Computed values

Calculations on Ti4NbCo5 (P4/mmm) (at 3 GPa) with DFT-PBEsol yield a volume of 12.6 Å³/atom.
Calculations on MgAg5 (Cmmm) with DFT (r2SCAN) yield a states at the Fermi level per eV per atom of its element (Ag 4d) of 0.036.